DFT results

Compound, Symmetry, Case, Theory, Remark, Result
Al4AuCo3, No. 123, -, DFT-r2SCAN, -, net spin moment (with spin-orbit coupling) 2.50 μB per formula unit
β-Cs2I4O11, -, "Cl_O, site 4e at 0.4 0.03 0.61, in equilibrium with the phases into which the crystal would decompose", r2SCAN with HSE06 band edges, further charges may be stable, formation energy with Fermi level at valence band top (charge +1) -0.40 eV
SrF2 (111) on top of SrO2 (001), -, -, r2SCAN+rVV10, -, work of separation 0.605 J/m²; shortest distance across 2.54 Å; interface dipole 0.00896 eV
MnCuLiCl6, No. 102, -, DFT-HSE06, -, computed band gap 2.15 eV
amorphous Si14.8La8.3Nb6.5Bi4.8O65.6, -, -, r2SCAN+rVV10, a learned potential made the glass; this method failed its lab check; its conductivities tend to be low, Allen-Feldman thermal conductivity (100 K) 0.326 W/(m K); Allen-Feldman thermal conductivity (150 K) 0.428 W/(m K); Allen-Feldman thermal conductivity (200 K) 0.498 W/(m K); Allen-Feldman thermal conductivity (250 K) 0.547 W/(m K); Allen-Feldman thermal conductivity (400 K) 0.633 W/(m K); Allen-Feldman thermal conductivity (500 K) 0.663 W/(m K)
HfSiAs, No. 129, -, DFT-r2SCAN, -, formation energy -0.75 eV per atom
Ca3Au, P21/m, -, DFT-r2SCAN, -, nearest neighbours (Ca–Au) 2.98 Å
Ni4TiHf2Ge4, No. 71, -, DFT-r2SCAN, -, nearest neighbours (Ni–Ge) 2.35 Å; nearest neighbours (Ti–Ge) 2.66 Å; nearest neighbours (Hf–Ni) 2.78 Å